Calculated properties

compound, symmetry, theory, result
(1 0 3)-oriented Rh₃Cr₂ surface, I4/mmm, DFT (r2SCAN), surface energy σ 2.3 J/m2
Ca3Pd2Zn2As4, P-3m1, DFT (r2SCAN), average partial charge on calcium by Bader partitioning 1.46 e; average partial charge on palladium by Bader partitioning -0.64 e; average partial charge on zinc by Bader partitioning 0.56 e; average partial charge on arsenic by Bader partitioning -1.05 e